crystal, symmetry, case, method, result
monoclinic ordered FeTe0.5Se0.5S, No. 6, +2% equibiaxial strain in (100), r2SCAN, unit cell dimension a 4.776 Å; unit-cell parameter b 3.635 Å; length of lattice vector c 5.852 Å; ρ_calc 6.272 g/cm3; average nearest-neighbor distance ⟨d_NN⟩ 2.336 Å; min. Se–1NN distance 2.389 Å
hexagonal GdMgAg, No. 189, 155Gd Mössbauer spectroscopy, r2SCAN, Gd isomer shift relative to the SmPd3 source 0.29 mm/s
rhombohedral MgCd2As6O18, No. 166, -, r²SCAN+rVV10, net spin moment 0.00 μ_B/atom
face-centered cubic Pt (111) on top of orthorhombic CsS (010), -, -, r²SCAN+rVV10, shortest distance across the interface 2.24 Å; interface dipole (ID) 2.28 eV